Simulation summary

1. Rb2La2IrO7 in R-3c: DFT-r2SCAN largest sphere-integrated spin magnetic moment 1.16 μB, energy difference E_non-AM − EAM between the most stable non-altermagnetic and altermagnetic orders -14 meV per magnetic atom
2. MoFeB in Cmcm: DFT-r2SCAN largest sphere-integrated spin magnetic moment 2.65 μB
3. PbMn3(CO3)4 in R32: r2SCAN+U largest sphere-integrated spin magnetic moment 4.25 μB
4. Rb2FeIF6 in I4/mmm: r2SCAN+U largest sphere-integrated spin magnetic moment 4.01 μB